Calculated properties

Task: estimate the DFT (r2SCAN) result for TaAu<sub>5</sub> (P4/mmm, no. 123).
Answer: B<sub>0</sub> 166 GPa

Q: What does DFT (r2SCAN) give for Hf<sub>3</sub>Ga<sub>2</sub>Sb (Pbcm, no. 57)?
A: The B<sub>0</sub> is 129 GPa.

Q: What does DFT (r2SCAN) give for CaVRh<sub>2</sub> (P4/mmm, no. 123)?
A: The B<sub>0</sub> is 123 GPa.

Q: What does r2SCAN+rVV10 give for KNaMg<sub>2</sub>F<sub>6</sub> (Fm-3m, no. 225)?
A: The B<sub>0</sub> is 82 GPa.

Task: estimate the DFT (r2SCAN) result for MnNi<sub>4</sub>Ga<sub>3</sub> (P4/mmm, no. 123).
Answer: B<sub>0</sub> 169 GPa

Q: What does DFT (r2SCAN) give for Y<sub>3</sub>NiSi<sub>3</sub> (C2/m, no. 12)?
A: The B<sub>0</sub> is 99 GPa.

Task: estimate the DFT (r2SCAN) result for Ga2AlCrS6 (C2/c).
Answer: B<sub>0</sub> 85 GPa

Task: estimate the DFT (r2SCAN) result for MnNi2Ga4 (R-3m).
Answer: B<sub>0</sub> 128 GPa